r2SCAN-L run on tetragonal AlRu6Si [P4/mmm] finished: density of states within about 0.2 eV of the Fermi level = 1.673 states/eV per atom
DFT-HSE06 run on monoclinic Sn2Ag8Mg [C2/m], (110) face, 7.9 Å thick film finished: density of states within about 0.2 eV of the Fermi level = 0.350 states/eV per atom
vdW-DF-cx run on rhombohedral ZnRh2Sr [R-3m] finished: density of states within about 0.2 eV of the Fermi level = 0.775 states/eV per atom, mean Fermi velocity = 2.191 10⁵ m/s
MS0 run on CeLi2In [P4/mmm], +4.5% shear strain between [001] and [100] finished: density of states within about 0.2 eV of the Fermi level = 1.151 states/eV per atom, mean Fermi velocity = 2.570 10⁵ m/s, energy relative to the unstrained cell = 4.231 meV/atom
r2SCAN-L run on tetragonal Ni4Co3 [I4/mmm] finished: density of states within about 0.2 eV of the Fermi level = 1.026 states/eV per atom, spin polarisation near the Fermi level = -72.64 %, largest spin moment on one atom = 1.740 μB
SCAN run on trigonal RhIr2Mg6 [P-3m1] finished: density of states within about 0.2 eV of the Fermi level = 0.329 states/eV per atom
LAK run on Ti3Ru4 [I4/mmm], on the lattice of Ti3Cu4 finished: density of states within about 0.2 eV of the Fermi level = 0.795 states/eV per atom
DFT-r2SCAN run on hexagonal VN [P-62m] finished: density of states within about 0.2 eV of the Fermi level = 0.292 states/eV per atom
rev-vdW-DF2 run on tetragonal Mn2C [I4/mcm] finished: density of states within about 0.2 eV of the Fermi level = 1.040 states/eV per atom, spin polarisation near the Fermi level = -8.25 %, largest spin moment on one atom = 0.296 μB
DFT-PBEsol run on hexagonal Rh5Mg [P-62m], +1% biaxial strain parallel to (0001) finished: density of states within about 0.2 eV of the Fermi level = 1.226 states/eV per atom, energy relative to the unstrained cell = 3.338 meV/atom, mean in-plane stress, positive in tension = 3.879 GPa
BEEF-vdW run on trigonal Ga2Ag2STe3 [P3m1], cell parameters taken from In2Ga2STe3 finished: density of states within about 0.2 eV of the Fermi level = 0.747 states/eV per atom
SCAN run on trigonal Al2WHf3 [P-3m1] finished: density of states within about 0.2 eV of the Fermi level = 0.244 states/eV per atom
vdW-DF2 run on trigonal ZrW2S5Te [P3m1] finished: density of states within about 0.2 eV of the Fermi level = 0.253 states/eV per atom
LDA (VWN) run on LaPtGa3 [I4mm] finished: density of states within about 0.2 eV of the Fermi level = 0.461 states/eV per atom
DFT-r2SCAN run on tetragonal Ga5ZnRu4 [P4/mmm] finished: density of states within about 0.2 eV of the Fermi level = 0.517 states/eV per atom
DFT (LDA) run on BaCaSb2N2 [P-4m2] (remark: doubtful) finished: density of states within about 0.2 eV of the Fermi level = 0.387 states/eV per atom
DFT (LDA) run on orthorhombic VTi3N4 [Cmmm], -2.25% biaxial strain parallel to (001) finished: density of states within about 0.2 eV of the Fermi level = 0.467 states/eV per atom
DFT (LDA) run on Mo3S5Te [P31m], on the lattice of Hf3S5Te (remark: doubtful: a control may not isolate what it is meant to, or may not be quite as described) finished: density of states within about 0.2 eV of the Fermi level = 0.651 states/eV per atom
DFT-PBEsol run on tetragonal AlNi6Zr [P4/mmm], at p = 16 GPa finished: density of states within about 0.2 eV of the Fermi level = 0.680 states/eV per atom
DFT-PBEsol run on Pt5NiGeSi2 [I-4m2] finished: density of states within about 0.2 eV of the Fermi level = 0.314 states/eV per atom
DFT-r2SCAN run on orthorhombic Pd2Co3Fe3 [Fmmm] (remark: doubtful: it relaxed to a cell whose proportions differ from the given one's by over 8%) finished: density of states within about 0.2 eV of the Fermi level = 0.706 states/eV per atom, spin polarisation near the Fermi level = -66.11 %, largest spin moment on one atom = 3.204 μB
TASK run on cubic Ni8N [Fm-3m], NSP calculation finished: density of states within about 0.2 eV of the Fermi level = 1.390 states/eV per atom
optB88-vdW run on HfRu2In [P4/mmm] finished: density of states within about 0.2 eV of the Fermi level = 0.589 states/eV per atom, mean Fermi velocity = 4.127 10⁵ m/s
DFT-r2SCAN run on orthorhombic Au3Co3Mn2 [Pmmm] finished: density of states within about 0.2 eV of the Fermi level = 0.452 states/eV per atom, spin polarisation near the Fermi level = -44.67 %, shear modulus (Hill average) = 59.94 GPa, Young's modulus (Hill average) = 157.7 GPa, largest spin moment on one atom = 3.943 μB, Poisson's ratio (Hill average) = 0.316
DFT (LDA) run on tetragonal Pd2Hf [I4/mmm] finished: density of states within about 0.2 eV of the Fermi level = 0.606 states/eV per atom, mean Fermi velocity = 4.360 10⁵ m/s
DFT-HSE06 run on tetragonal Cu6SrAs2 [P4/mmm] finished: density of states within about 0.2 eV of the Fermi level = 0.171 states/eV per atom
DFT-PBEsol run on trigonal SnSi6C [P3m1], at p = 5 GPa finished: density of states within about 0.2 eV of the Fermi level = 0.195 states/eV per atom
vdW-DF-cx run on trigonal Al3PtZr2 [P3m1] finished: density of states within about 0.2 eV of the Fermi level = 0.685 states/eV per atom
GW (G₀W₀@PBE) run on cubic Fe [Fm-3m], uniaxial strain ε = +1% along [111] (remark: doubtful: the k-mesh, or the interpolation on it, may be too coarse) finished: density of states within about 0.2 eV of the Fermi level = 1.621 states/eV per atom
DFT (LDA) run on tetragonal ZnRhPtTa [I-4m2] finished: density of states within about 0.2 eV of the Fermi level = 0.340 states/eV per atom, mean Fermi velocity = 3.317 10⁵ m/s
DFT-r2SCAN run on rhombohedral Cu7Au6 [R-3m], (10-11) face, 12.6 Å thick film (remark: doubtful) finished: density of states within about 0.2 eV of the Fermi level = 0.321 states/eV per atom
vdW-DF3-opt2 run on Ti3TaAl2C2 [P3m1], +1.5% biaxial strain in the (10-10) plane finished: density of states within about 0.2 eV of the Fermi level = 0.373 states/eV per atom